Computed values

[r2SCAN+SOC] β-MoGe2 (I4/mmm): cell volume V (6 atoms) = 90.25 Å³
[r2SCAN] rock-salt silver chloride (Fm-3m, no. 225): unit-cell volume = 170.7 Å³, number of formula units Z = 4
[PBE+rVV10L] wurtzite silicon carbide: cell volume V = 41.85 Å³, number of formula units Z = 2
[r2SCAN] Hg2SeS (P-4m2, no. 115): unit-cell volume = 110.9 Å³, number of formula units Z = 1
[r2SCAN+rVV10] La4SrTe6 (Cmcm, no. 63): cell volume V = 1595 Å³, number of atoms in the cell = 44, volume per atom = 36.24 Å³
[r2SCAN+rVV10] Mn2Rb3Se4 (C2/c, no. 15): volume of the conventional unit cell = 1125 Å³, number of formula units Z = 4
[HSE06] ZnMgSrSi2 (I-4m2, no. 119): volume of the conventional unit cell = 208.3 Å³, number of formula units Z = 2, volume per atom = 20.83 Å³
[PET-OMAD-S (machine-learned potential)] SnCdCu2S3Se (Cc, no. 9): cell volume V (32 atoms) = 688.6 Å³
[r2SCAN+U] Co3F8 (Cmmm, no. 65): conventional cell volume = 266.4 Å³, number of formula units Z = 2
[PBEsol+D3] B3 zinc oxide: unit cell volume = 93.26 Å³, number of formula units Z = 4
[r2SCAN] BiMg23Y6 (Fm-3m, no. 225): unit cell volume (120 atoms) = 2970 Å³
[r2SCAN] PdMn2Hf3 (P4/mmm, no. 123): volume of the unit cell (6 atoms) = 97.62 Å³
[r2SCAN] RhLiF6 (R-3, no. 148) (remark: doubtful: two programs disagree under PBEsol): volume of the conventional unit cell (hexagonal axes) = 285.8 Å³, number of formula units Z = 3
[PBE] Ru3Ag (I4/mmm, no. 139): unit cell volume (Z = 2) = 117.8 Å³
[optB88-vdW] Heusler MnFe2Si: conventional cell volume = 174.6 Å³, number of atoms in the cell = 16
[r2SCAN] Fe2Ca3LiN3 (Cccm, no. 66): unit cell volume (36 atoms) = 560.9 Å³
[PBE] MgSb2 (P2_1/m, no. 11): unit cell volume = 167.9 Å³, number of atoms in the cell = 6
[r2SCAN+rVV10] Cd5Te4Cl2 (P4_2/nmc, no. 137): conventional cell volume = 698.3 Å³, number of formula units Z = 2
[r2SCAN+rVV10] YSc3Te6 (Fdd2): unit cell volume = 2464 Å³, number of atoms in the cell = 80, volume per atom = 30.80 Å³
[MS-B86bl] Ni3Co2Hf3 (P-62m, no. 189): unit-cell volume (8 atoms) = 114.5 Å³, volume per atom = 14.31 Å³
[r2SCAN] Sb3GaAlN5 (R3m, no. 160): volume of the conventional unit cell (hexagonal axes, Z = 3) = 448.8 Å³
[r2SCAN+rVV10] ZnTe (P4/nmm): unit-cell volume = 110.2 Å³, number of atoms in the cell = 4
[MEAM (force field)] Pd (Fm-3m): conventional cell volume (4 atoms) = 58.82 Å³, volume per atom = 14.71 Å³
[PBEsol] Ba3MgO4 (Pmmm): unit cell volume = 146.6 Å³, number of formula units Z = 1
[EAM (force field)] Ni2PtPd (P4/mmm, no. 123): unit cell volume = 51.05 Å³, number of formula units Z = 1
[PET-OMat-S (machine-learned potential)] ErCuGe (P63/mmc): volume of the unit cell (6 atoms) = 112.3 Å³
[PBE+D3(BJ)] Ga2TeSe (P3m1, no. 156): cell volume V = 216.9 Å³, number of atoms in the cell = 8, volume per atom = 27.11 Å³
[r2SCAN] CdGeN2 (I-42d): cell volume (Z = 4) = 210.2 Å³
[PBEsol] Pd2RbCs3H8 (P-4, no. 81): unit cell volume (14 atoms) = 317.1 Å³
[r2SCAN] Pb3C2Ge (P3m1, no. 156): unit cell volume = 137.1 Å³, number of atoms in the cell = 6, volume per atom = 22.84 Å³
[PET-OMAD-S (machine-learned potential)] Zn3SiO5 (P4/nmm, no. 129): volume of the conventional unit cell = 189.7 Å³, number of formula units Z = 2
[MS0] Nb2WTaP4 (Fmm2, no. 42): unit-cell volume = 492.0 Å³, number of formula units Z = 4